orthorhombic barium strontium molybdenum oxide (Ba₃Sr₅Mo₈O₂₄) [P222] by r2SCAN+U -> volume of the conventional unit cell 527.2 Å³, number of formula units Z 1